| Formula | Space group | Method | Minimum principal-axis plasma energy ħω_p,min [eV] | Second-largest principal plasma energy ħω_p as a fraction of the largest | α_sol (flat surface) [%] | Luminous transmittance in daylight (10 nm film) [%] | Negative of the ratio of the real to the imaginary part of the permittivity at 633 nm | Optical reflectivity at a wavelength of 633 nm [%] |
|---|---|---|---|---|---|---|---|---|
| CaY2O2 | I4/mmm | r2SCAN+rVV10 | 0.85 | 1 | 48 | 75 | 0.34 | 51 |